{"compound": "CsCl-type IrAl", "system": "Co_Ir, sublattice concentration 1/16", "method": "DFT-PBEsol", "DOS near EF (about ±0.4 eV) [states/eV per atom]": 0.268, "spin polarization P close to the Fermi level [%]": 12.53, "total spin moment per cell [μ_B]": 1.143, "largest on-site spin moment [μ_B]": 0.803}
{"compound": "Hf3Se4Te2", "space_group": "C2/m", "method": "rVV10", "DOS near EF (about ±0.4 eV) [states/eV per atom]": 0.181}
{"compound": "Si2GeSb3Te9", "space_group": "Cm", "method": "rev-vdW-DF2", "DOS near EF (about ±0.4 eV) [states/eV per atom]": 0.439, "excess enthalpy over a mechanical mixture of R3m GeSbTe3 and R3m SiSbTe3 [meV atom⁻¹]": -3.41}
{"compound": "Hf2GaBi3", "space_group": "P-4m2", "system": "neutral Bi vacancy (5-fold site), 24-atom cell", "method": "BLYP", "DOS near EF (about ±0.4 eV) [states/eV per atom]": 0.496}
{"compound": "CaRh3SnGe", "space_group": "P-6m2", "method": "DFT-r2SCAN", "remark": "doubtful", "DOS near EF (about ±0.4 eV) [states/eV per atom]": 0.445}
{"compound": "Ti6Hf2NbIn3", "space_group": "Cmmm", "method": "optB86b-vdW", "DOS near EF (about ±0.4 eV) [states/eV per atom]": 1.284}
{"compound": "Ba2CuO3", "space_group": "Immm", "system": "Pd_Cu, sublattice concentration 1/5", "method": "DFT (LDA)", "DOS near EF (about ±0.4 eV) [states/eV per atom]": 0.140}
{"compound": "Pt3In4", "space_group": "R-3m", "system": "neutral Pt interstitial, 28-atom cell", "method": "r²SCAN+SOC", "DOS near EF (about ±0.4 eV) [states/eV per atom]": 0.401}
{"compound": "FeIr3", "space_group": "Fmmm", "method": "DFT-r2SCAN", "DOS near EF (about ±0.4 eV) [states/eV per atom]": 0.727, "spin polarization P close to the Fermi level [%]": 2.16, "largest on-site spin moment [μ_B]": 3.221}
{"compound": "MgHfAl2", "space_group": "P4/mmm", "system": "Cu_Mg, sublattice concentration 1/8", "method": "AM05", "DOS near EF (about ±0.4 eV) [states/eV per atom]": 0.326}
{"compound": "Ti10PtSb5", "space_group": "I422", "system": "neutral Ti_Sb (next to 10 Ti), cell size N_atoms = 32", "method": "OFR2", "DOS near EF (about ±0.4 eV) [states/eV per atom]": 0.968}
{"compound": "Ni2SiSe4", "space_group": "Fd-3m", "method": "optPBE-vdW", "DOS near EF (about ±0.4 eV) [states/eV per atom]": 0.660, "Hill-averaged shear modulus GH [GPa]": 18.14, "modulus of elasticity (Hill average) [GPa]": 50.41, "elastic stiffness c11 [GPa]": 84.15, "elastic stiffness c12 [GPa]": 71.94, "elastic stiffness c44 [GPa]": 36.11}
{"compound": "Ca5GaGe2", "space_group": "I4/mcm", "method": "DFT-PBEsol", "remark": "doubtful: the average over energy may be far from the value at the Fermi level itself, and can even change the other way", "DOS near EF (about ±0.4 eV) [states/eV per atom]": 0.648}
{"compound": "Pd5InSe", "space_group": "P4/mmm", "method": "MS-B86bl", "DOS near EF (about ±0.4 eV) [states/eV per atom]": 0.436}
{"compound": "Ru2Si", "space_group": "Pnma", "system": "Pb_Ru (site 1 of 2), 12.5% Pb doping", "method": "DFT (LDA)", "DOS near EF (about ±0.4 eV) [states/eV per atom]": 0.696}
{"compound": "HfMnIr2Co2Al2", "space_group": "P-4m2", "method": "DFT-r2SCAN", "DOS near EF (about ±0.4 eV) [states/eV per atom]": 0.235, "spin polarization P close to the Fermi level [%]": 50.93, "largest on-site spin moment [μ_B]": 3.410}
{"compound": "YRuGa5", "space_group": "P4/mmm", "system": "Fe substituting for Ru, 1 in 4", "method": "DFT-r2SCAN", "DOS near EF (about ±0.4 eV) [states/eV per atom]": 0.347}
{"compound": "La3P2S", "space_group": "P-3m1", "system": "neutral La vacancy (next to 3 P and 3 S), 54-atom cell", "method": "DFT-HSE06", "remark": "doubtful", "DOS near EF (about ±0.4 eV) [states/eV per atom]": 0.189}
{"compound": "Hf2Cu2Ga", "space_group": "P4/mbm", "system": "neutral Cu interstitial, 30-atom cell", "method": "DFT-HSE06", "DOS near EF (about ±0.4 eV) [states/eV per atom]": 0.409}
{"compound": "TiPdGe", "space_group": "P-6m2", "system": "neutral Ti_Ge, cell size N_atoms = 36", "method": "optPBE-vdW", "DOS near EF (about ±0.4 eV) [states/eV per atom]": 0.760}
{"compound": "YAsSb", "space_group": "P4/nmm", "method": "DFT-r2SCAN", "DOS near EF (about ±0.4 eV) [states/eV per atom]": 0.619, "maximum phonon frequency at Γ (simulation cell) [cm^-1]": 165.3}
{"compound": "Hf3TaSe8", "space_group": "P-3m1", "method": "r²SCAN+rVV10", "DOS near EF (about ±0.4 eV) [states/eV per atom]": 0.233}
{"compound": "V3Co", "space_group": "Pm-3n", "system": "W substituting for V, 1 in 24", "method": "DFT-r2SCAN", "DOS near EF (about ±0.4 eV) [states/eV per atom]": 0.998}
{"compound": "ScSb2", "space_group": "P4/nmm", "method": "AM05", "DOS near EF (about ±0.4 eV) [states/eV per atom]": 0.574}
{"compound": "MoFeGa", "space_group": "P-62m", "system": "Ti_Mo, sublattice concentration 1/9", "method": "DFT-PBEsol", "remark": "doubtful: the average over energy may be far from the value at the Fermi level itself, and can even change the other way", "DOS near EF (about ±0.4 eV) [states/eV per atom]": 0.531}
{"compound": "TiTa3V8", "space_group": "P3m1", "system": "neutral vanadium-on-Ta antisite defect (next to 3 Ta, 1 Ti and 12 V), cell size N_atoms = 36", "method": "DFT-r2SCAN", "DOS near EF (about ±0.4 eV) [states/eV per atom]": 1.242}
{"compound": "Cr4AgZnS8", "space_group": "F-43m", "method": "DFT-PBEsol", "DOS near EF (about ±0.4 eV) [states/eV per atom]": 0.360, "spin polarization P close to the Fermi level [%]": 87.92, "Hill-averaged shear modulus GH [GPa]": 29.79, "modulus of elasticity (Hill average) [GPa]": 81.13, "elastic stiffness c11 [GPa]": 130.0, "elastic stiffness c12 [GPa]": 81.51}
{"compound": "Zr4Pt2NiPd", "space_group": "P1", "system": "P1-ordered, unlike-pair fraction 56%", "method": "r²SCAN+rVV10", "DOS near EF (about ±0.4 eV) [states/eV per atom]": 0.748}
{"compound": "AgSn5", "space_group": "Fmmm", "system": "In_Ag, sublattice concentration 1/4", "method": "DFT-HSE06", "DOS near EF (about ±0.4 eV) [states/eV per atom]": 0.423}
{"compound": "NiVO4", "space_group": "P2/c", "system": "external pressure of 1.5 GPa", "method": "DFT-PBEsol", "DOS near EF (about ±0.4 eV) [states/eV per atom]": 0.442, "spin polarization P close to the Fermi level [%]": 33.34, "largest on-site spin moment [μ_B]": 0.581}
{"compound": "TaNb3C2N2", "space_group": "P-6m2", "system": "neutral Nb vacancy (next to 3 C and 3 N), 32-atom cell", "method": "DFT-HSE06", "DOS near EF (about ±0.4 eV) [states/eV per atom]": 0.246}
{"compound": "K3WS4", "space_group": "I-43m", "method": "DFT-PBEsol", "DOS near EF (about ±0.4 eV) [states/eV per atom]": 0.523, "elastic stiffness c11 [GPa]": 44.64, "elastic stiffness c12 [GPa]": 5.28, "elastic stiffness c44 [GPa]": -3.22}